Simulation summary

Crystal, Functional, Work of separation [J/m²], Shortest distance across [Å], Interface dipole [eV]
Fm-3m RbF(100) on Pmc21 InGaN2(100) [wurtzite (11-20)], r²SCAN+rVV10, 0.98, 2.37, -2.88